crystal  space group  case  functional  remark  result
Ti3Al(0001)/CaPdF6(01-12) interface  -  -  r2SCAN+rVV10  -  shortest distance across 1.82 Å; interface dipole -2.25 eV
RbVO2(SO4)·3H2O  P21  -  DFT-r2SCAN  -  largest longitudinal e 0.27 C/m²; largest longitudinal d 6.4 pC/N; largest shear d 11.8 pC/N; size of hydrostatic d 5.8 pC/N; largest longitudinal g 122 mV m/N; largest thickness coupling k2 2.8 %
MnVP2O8  P1  -  r2SCAN+U  -  elastic constant (C45) -0.3 GPa; elastic constant (C46) 10.1 GPa; elastic constant (C56) 2.3 GPa
Zr8Si (110)  I4/mmm  terminated by 2 Zr, with Zr beneath  DFT-r2SCAN  -  work function 4.1 eV
Ti2CoS4  Fd-3m  -  DFT-r2SCAN  -  interband ε2 (0.5 eV) 26; interband ε2 (0.75 eV) 12; interband ε2 (1 eV) 7.9; interband ε2 (1.25 eV) 8.3; interband ε2 (1.5 eV) 9.4; interband ε2 (2 eV) 6.5
C7H4CuNS2  I-4  -  r2SCAN+rVV10  -  mean Bader charge (N) -1.31 e; mean Bader charge (H) 0.07 e; mean Bader charge (Cu) 0.52 e; mean Bader charge (C) 0.06 e; mean Bader charge (S) 0.04 e
Sr2GeO4  Pna21  -  DFT-r2SCAN  without LO-TO splitting  highest zone-center phonon frequency 806 cm⁻¹
CsHoS2  P63/mmc  -  r2SCAN and r2SCAN+rVV10  -  highest polar longitudinal frequency 295 cm-1
ThNI  P4/nmm  interstitial Th  DFT-HSE06  -  transition level above valence band (+4/+3) 0.97 eV; transition level below conduction band (+4/+3) 2.75 eV; transition level above valence band (+3/+1) 2.03 eV; transition level below conduction band (+3/+1) 1.68 eV
BiPd14Ca  P4/mmm  -  DFT-r2SCAN  -  plasma frequency 3.13 eV; rms Fermi velocity 2.26 ×10⁵ m/s; resistivity times mean free path 13.1 ×10⁻¹⁶ Ω m²; lowest plasma frequency 2.72 eV; highest plasma frequency 3.32 eV; resistivity times mean free path along best axis 12.2 ×10⁻¹⁶ Ω m²
anti-CdI2-type Ta2C(0001) covered by Ag(001)  -  -  r2SCAN+rVV10  -  work of separation 3.23 J/m²; work of adhesion (at most twice the metal's surface energy) 2.59 J/m²; contact angle 0 degrees; spacing 2.32 Å
Mn3SbP4O16  Pm  -  r2SCAN+U  -  field gradient Vzz (Sb) 12.6 ×10²¹ V/m²; field gradient's asymmetry (Sb) 0.71; quadrupole coupling size (Sb) 165 MHz; highest NQR line (Sb) 45.9 MHz
chalcopyrite MgGeSb2  -  point defect As_Ge  r2SCAN+rVV10 with HSE06 band edges  -  zero phonon line (hole capture at charge 0) 0.54 eV; relaxation energy (hole capture at charge 0) 0.09 eV; emission peak if radiative (hole capture at charge 0) 0.45 eV; emission width at 300 K (hole capture at charge 0) 0.16 eV
Sr3Ga2Si2  Immm  -  DFT-r2SCAN  -  elastic constant (C11) 123 GPa; elastic constant (C12) 17.1 GPa; elastic constant (C13) 21.7 GPa; elastic constant (C22) 86.8 GPa; elastic constant (C23) 24.1 GPa; elastic constant (C33) 94.3 GPa
C3H3F3LiNO3S  P21/c  -  r2SCAN+rVV10  -  mean Bader basin volume (Li) 3.1 Å³; mean Bader basin volume (C) 7.8 Å³; mean Bader basin volume (O) 18.6 Å³; mean Bader basin volume (N) 22.2 Å³; mean Bader basin volume (H) 6.1 Å³; mean Bader basin volume (S) 4.8 Å³
Zn4Mg3O7  Imm2  point defect V_Zn^{0} (site 2 of 2), 28-atom supercell  r2SCAN+D3(BJ)-ATM  -  net spin moment of the cell 2 μB; largest spin moment on one atom 0.413 μB